Computed values

La$_3$Ni$_2$Ru$_2$P$_4$ (space group P-3m1) / DFT-r2SCAN / unscreened free-carrier plasma energy ħω_p 3.47 eV / lowest unscreened intraband plasma energy over electric-field directions 1.09 eV / energy of the lowest plasmon mode 15.50 eV / α$_s$ (opaque sample) 51 % / luminous transmittance of a 10 nm thick film 33 % / hyperbolic spectral bandwidth Δ(ħω) 0.00 eV
ScMnPd2 (space group P4/mmm) / DFT-r2SCAN / unscreened free-carrier plasma energy ħω_p 4.48 eV / lowest unscreened intraband plasma energy over electric-field directions 3.86 eV / energy of the lowest plasmon mode 10.44 eV / LSPR quality factor −ε′/ε″ (λ = 633 nm) 0.03 / α$_s$ (opaque sample) 45 % / luminous transmittance of a 10 nm thick film 35 %
Nb$_3$Cu$_3$C (space group Fd-3m) / DFT-r2SCAN / unscreened free-carrier plasma energy ħω_p 3.34 eV / energy of the lowest plasmon mode 17.70 eV / α$_s$ (opaque sample) 39 % / luminous transmittance of a 10 nm thick film 23 % / mean ε2 over 800–2500 nm (interband only, no Drude term) 50
Ca$_3$Al$_2$ (space group C2/c) / DFT-r2SCAN / unscreened free-carrier plasma energy ħω_p 2.75 eV / lowest unscreened intraband plasma energy over electric-field directions 2.51 eV / energy of the lowest plasmon mode 11.15 eV / LSPR quality factor −ε′/ε″ (λ = 633 nm) 0.69 / α$_s$ (opaque sample) 39 % / luminous transmittance of a 10 nm thick film 37 %
SrAgInSn2 (space group I-4m2) / DFT-r2SCAN / unscreened free-carrier plasma energy ħω_p 3.13 eV / lowest unscreened intraband plasma energy over electric-field directions 2.98 eV / energy of the lowest plasmon mode 11.39 eV / α$_s$ (opaque sample) 44 % / luminous transmittance of a 10 nm thick film 18 % / hyperbolic spectral bandwidth Δ(ħω) 0.00 eV
CoIn4 (space group Im-3m) / DFT-r2SCAN / unscreened free-carrier plasma energy ħω_p 6.65 eV / energy of the lowest plasmon mode 12.01 eV / α$_s$ (opaque sample) 34 % / luminous transmittance of a 10 nm thick film 17 % / mean ε2 over 800–2500 nm (interband only, no Drude term) 19
HfZrPd (space group I4mm) / DFT-r2SCAN / unscreened free-carrier plasma energy ħω_p 4.53 eV / lowest unscreened intraband plasma energy over electric-field directions 4.27 eV / energy of the lowest plasmon mode 12.86 eV / LSPR quality factor −ε′/ε″ (λ = 633 nm) 0.09 / α$_s$ (opaque sample) 40 % / luminous transmittance of a 10 nm thick film 18 %
ScPdCu4 (space group F-43m) / DFT-r2SCAN / unscreened free-carrier plasma energy ħω_p 4.86 eV / energy of the lowest plasmon mode 8.75 eV / LSPR quality factor −ε′/ε″ (λ = 633 nm) 0.15 / α$_s$ (opaque sample) 38 % / luminous transmittance of a 10 nm thick film 25 % / mean ε2 over 800–2500 nm (interband only, no Drude term) 39
Mg$_8$RuPt$_2$ (space group Immm) / DFT-r2SCAN / unscreened free-carrier plasma energy ħω_p 4.60 eV / lowest unscreened intraband plasma energy over electric-field directions 3.46 eV / energy of the lowest plasmon mode 12.92 eV / LSPR quality factor −ε′/ε″ (λ = 633 nm) 0.22 / α$_s$ (opaque sample) 38 % / luminous transmittance of a 10 nm thick film 24 %
Y$_2$ScMg (space group P4/mmm) / DFT-r2SCAN / unscreened free-carrier plasma energy ħω_p 2.37 eV / lowest unscreened intraband plasma energy over electric-field directions 2.13 eV / energy of the lowest plasmon mode 11.91 eV / α$_s$ (opaque sample) 44 % / luminous transmittance of a 10 nm thick film 30 % / hyperbolic spectral bandwidth Δ(ħω) 0.00 eV
La$_2$RuAu (space group Amm2) / DFT-r2SCAN / unscreened free-carrier plasma energy ħω_p 3.53 eV / energy of the lowest plasmon mode 11.39 eV / α$_s$ (opaque sample) 43 % / luminous transmittance of a 10 nm thick film 24 % / hyperbolic spectral bandwidth Δ(ħω) 0.00 eV / mean ε2 over 800–2500 nm (interband only, no Drude term) 35
BaCaPd$_2$P$_2$ (space group P-3m1) / DFT-r2SCAN / unscreened free-carrier plasma energy ħω_p 4.76 eV / lowest unscreened intraband plasma energy over electric-field directions 1.30 eV / energy of the lowest plasmon mode 3.34 eV / optical transparency window width ΔE above the plasmon 0.00 eV / LSPR quality factor −ε′/ε″ (λ = 633 nm) 0.04 / α$_s$ (opaque sample) 48 %
Ca$_4$InSnP$_2$ (space group Amm2) / r²SCAN+rVV10 / unscreened free-carrier plasma energy ħω_p 2.41 eV / lowest unscreened intraband plasma energy over electric-field directions 0.59 eV / energy of the lowest plasmon mode 12.97 eV / α$_s$ (opaque sample) 51 % / luminous transmittance of a 10 nm thick film 33 % / hyperbolic spectral bandwidth Δ(ħω) 0.98 eV
Sc5PdAl4 (space group P4/mmm) / DFT-r2SCAN / unscreened free-carrier plasma energy ħω_p 3.28 eV / lowest unscreened intraband plasma energy over electric-field directions 2.37 eV / energy of the lowest plasmon mode 14.01 eV / LSPR quality factor −ε′/ε″ (λ = 633 nm) 0.08 / α$_s$ (opaque sample) 43 % / luminous transmittance of a 10 nm thick film 21 %
YMgAg (space group P-62m) / DFT-r2SCAN / unscreened free-carrier plasma energy ħω_p 3.85 eV / lowest unscreened intraband plasma energy over electric-field directions 3.31 eV / LSPR quality factor −ε′/ε″ (λ = 633 nm) 0.61 / α$_s$ (opaque sample) 34 % / luminous transmittance of a 10 nm thick film 33 % / mean ε2 over 800–2500 nm (interband only, no Drude term) 35
CaIr4Ge2 (space group P42/mnm) / DFT-r2SCAN / unscreened free-carrier plasma energy ħω_p 3.26 eV / lowest unscreened intraband plasma energy over electric-field directions 3.06 eV / energy of the lowest plasmon mode 16.24 eV / α$_s$ (opaque sample) 47 % / luminous transmittance of a 10 nm thick film 19 % / hyperbolic spectral bandwidth Δ(ħω) 0.00 eV
Mg$_2$Ga$_5$ (space group I4/mmm) / DFT-r2SCAN / unscreened free-carrier plasma energy ħω_p 4.91 eV / lowest unscreened intraband plasma energy over electric-field directions 3.71 eV / energy of the lowest plasmon mode 13.73 eV / α$_s$ (opaque sample) 32 % / luminous transmittance of a 10 nm thick film 7 % / hyperbolic spectral bandwidth Δ(ħω) 0.00 eV
Mg4Pd5Ga (space group P4/mmm) / DFT-r2SCAN / unscreened free-carrier plasma energy ħω_p 6.66 eV / energy of the lowest plasmon mode 12.53 eV / LSPR quality factor −ε′/ε″ (λ = 633 nm) 1.2 / α$_s$ (opaque sample) 26 % / luminous transmittance of a 10 nm thick film 45 % / hyperbolic spectral bandwidth Δ(ħω) 0.00 eV
Ca$_2$MgPd$_2$Ga$_5$ (space group P4/mbm) / DFT-r2SCAN / unscreened free-carrier plasma energy ħω_p 4.53 eV / lowest unscreened intraband plasma energy over electric-field directions 4.19 eV / energy of the lowest plasmon mode 13.65 eV / LSPR quality factor −ε′/ε″ (λ = 633 nm) 0.54 / α$_s$ (opaque sample) 31 % / luminous transmittance of a 10 nm thick film 23 %
BaMgAgSn$_2$ (space group I-4m2) / DFT-r2SCAN / unscreened free-carrier plasma energy ħω_p 3.89 eV / lowest unscreened intraband plasma energy over electric-field directions 3.30 eV / energy of the lowest plasmon mode 11.40 eV / α$_s$ (opaque sample) 52 % / luminous transmittance of a 10 nm thick film 29 % / hyperbolic spectral bandwidth Δ(ħω) 0.00 eV
CaY$_3$Mg$_4$ (space group P4/mmm) / DFT-r2SCAN / unscreened free-carrier plasma energy ħω_p 3.29 eV / lowest unscreened intraband plasma energy over electric-field directions 3.12 eV / energy of the lowest plasmon mode 11.02 eV / LSPR quality factor −ε′/ε″ (λ = 633 nm) 0.22 / α$_s$ (opaque sample) 43 % / luminous transmittance of a 10 nm thick film 34 %
Ca$_2$Cu$_5$Au$_{12}$ (space group R-3m) / DFT-r2SCAN / unscreened free-carrier plasma energy ħω_p 5.59 eV / lowest unscreened intraband plasma energy over electric-field directions 4.78 eV / LSPR quality factor −ε′/ε″ (λ = 633 nm) 1.2 / α$_s$ (opaque sample) 28 % / luminous transmittance of a 10 nm thick film 41 % / hyperbolic spectral bandwidth Δ(ħω) 0.00 eV
HfNi$_2$Ir (space group P4/mmm) / DFT-r2SCAN / unscreened free-carrier plasma energy ħω_p 4.05 eV / lowest unscreened intraband plasma energy over electric-field directions 3.83 eV / energy of the lowest plasmon mode 12.50 eV / α$_s$ (opaque sample) 43 % / luminous transmittance of a 10 nm thick film 12 % / hyperbolic spectral bandwidth Δ(ħω) 0.00 eV
Zr$_3$CNS (space group P-3m1) / DFT-r2SCAN / unscreened free-carrier plasma energy ħω_p 3.13 eV / lowest unscreened intraband plasma energy over electric-field directions 2.90 eV / energy of the lowest plasmon mode 20.41 eV / LSPR quality factor −ε′/ε″ (λ = 633 nm) 0.54 / α$_s$ (opaque sample) 39 % / luminous transmittance of a 10 nm thick film 32 %